Computed values

compound	space group	method	result
Sr2Ca5Sn3N2	Cmmm, orthorhombic	r²SCAN	unit cell volume 616.1 Å³; number of formula units Z 2; volume per atom 25.67 Å³
PaBr4	I41/amd	r²SCAN	unit cell volume (20 atoms) 643.3 Å³
K2HfTeO6	Fm-3m, cubic	r2SCAN-L	unit cell volume (Z = 4) 514.2 Å³
Cu2TeF6	P-31m, trigonal	HSE	volume of the unit cell (Z = 1) 126.9 Å³; volume per atom 14.10 Å³
HfSi3CGe3	Pmm2, orthorhombic	LAK	cell volume 162.0 Å³; number of formula units Z 1
BiSbTe3	Pnma, orthorhombic	GGA-PBEsol	cell volume (20 atoms) 650.8 Å³
Bi2As2Se3Te3	Cm, monoclinic	PET-OMat-S+D3(BJ) (machine-learned potential)	unit cell volume 565.1 Å³; number of atoms in the cell 20
BTeF	P3m1, trigonal	PET-MAD-S 1.6+D3(BJ) (machine-learned potential)	volume of the unit cell 58.74 Å³; number of formula units Z 1
Y2Co3	Cmce, orthorhombic	GGA-PBE	unit cell volume (20 atoms) 351.8 Å³; volume per atom 17.59 Å³
Pd2SCl2	I4_1/amd, tetragonal	r2SCAN+rVV10	volume of the conventional unit cell (Z = 4) 565.0 Å³
ZnHgSe2	P3m1	GGA-PBEsol	conventional cell volume (4 atoms) 102.3 Å³
PtNiSi	P4_2/mmc, tetragonal	r2SCAN+rVV10	cell volume V (Z = 2) 83.00 Å³